Calculated properties

Within DFT-r2SCAN, the (101) surface plane of tetragonal YCo4B4 (P42/nmc, No. 137) (terminated by half a plane of Y2B2 over Co) is found to have an average surface stress (fxx + fyy)/2 (positive in tension) of 3.5 N/m.

Within DFT-r2SCAN, the (11-1) surface plane of monoclinic Pd4B (C2/c, No. 15) (terminated by Pd over Pd, Pd and PdB) is found to have an average surface stress (fxx + fyy)/2 (positive in tension) of 1.6 N/m.

Within DFT-r2SCAN, the (0001) surface plane of hexagonal lithium phosphide (terminated by Li over LiP) is found to have an average surface stress (fxx + fyy)/2 (positive in tension) of 0.7 N/m.

Within DFT-r2SCAN, the (10-11) surface plane of hexagonal Mg3In (P63/mmc, No. 194) (terminated by 2 Mg over MgIn) is found to have an average surface stress (fxx + fyy)/2 (positive in tension) of 1.2 N/m.

The (0001) surface plane of trigonal HfNb2C3 (P-3m1, No. 164) (terminated by half a plane of Hf over C) was studied in DFT-r2SCAN, where its average surface stress (fxx + fyy)/2 (positive in tension) equals 1.3 N/m.

The (0001) surface of Sr3Ru(CN)3 (P63/m) (ending in Sr3Ru(CN)3 over Sr3Ru(CN)3) was studied in DFT-r2SCAN, where its average surface stress (fxx + fyy)/2 (positive in tension) equals 0.5 N/m.

Within DFT-r2SCAN, the (103) surface of Os2Al3 (I4/mmm) (ending in Al over Os) is found to have an average surface stress (fxx + fyy)/2 (positive in tension) of 4.2 N/m.